Calculated properties

With r2SCAN+rVV10, we obtain for Cd substituting for Pd (next to 4 Cu, 5 Pd and 3 Y) in Y2Pd5Cu5 (Pmmm) (1 in 10) a substitution energy E_sub of 0.84 eV.

Calculations on Al substituting for Ge (5-fold site) in Ni2ZrGe2 (P4/nmm) (1 in 16) with rev-vdW-DF2 (remark: doubtful: it includes the strain energy of another functional's geometry) yield a substitution energy E_sub of 0.25 eV.

With SevenNet-l3i5 (machine-learned potential), we obtain for a Ga substitutional on Zn (GaZn) in Ba3Mg2Zn (P4/mmm) (1 in 4) a substitution energy E_sub of -0.29 eV.

Calculations on an As substitutional on Si (AsSi) in C2Nb4PSi (P-6m2) (1 in 4) with PET-OMAD-S (machine-learned potential) yield a substitution energy E_sub of -0.31 eV.

With HSE06, we obtain for Bi substituting for Si in Mg2GeSiN4 (Pmn21) (1 in 4) a substitution energy E_sub of 6.83 eV.

With MACE-MPA-0 (machine-learned potential), we obtain for a S substitutional on Se (SSe) (site 2 of 4) in SbSe2Tl (P1) (1 in 24) a substitution energy E_sub of 0.10 eV.

Calculations on a Cd substitutional on Ca (CdCa) (18-fold site) in Ca3Pt4Zn7 (P-1) (1 in 6) with HSE06 yield a substitution energy E_sub of 1.62 eV.

With r2SCAN, we obtain for Zn substituting for Mn in HfMn4Al (F-43m) (1 in 16) (remark: doubtful: the cells may be in different spin or electronic states, so their differences needn't come from the stated change) a substitution energy E_sub of -1.41 eV.

Calculations on an As substitutional on Bi (AsBi) in Bi2CuZr6 (P31m) (1 in 6) with r2SCAN yield a substitution energy E_sub of -1.43 eV.

Calculations on Zr substituting for Ti in B11 TiAg (P4/nmm) (1 in 16) with AM05 (remark: doubtful: it includes the strain energy of another functional's geometry) yield a substitution energy E_sub of 0.16 eV.

Calculations on a Ti substitutional on Si (TiSi) in C40 moly disilicide (1 in 18) with revTPSS (remark: doubtful: it includes the strain energy of another functional's geometry) yield a substitution energy E_sub of 0.79 eV.

With MACE-MPA-0 (machine-learned potential), we obtain for a P substitutional on Mg (PMg) in CaTi2O4-type magnesium aluminium oxide (1 in 10) a substitution energy E_sub of 5.63 eV.